At the DFT-r2SCAN level, pyrochlore Sn2Ta2O7 shows a unit cell volume (88 atoms) of 1203 Å³ and a volume per atom of 13.67 Å³.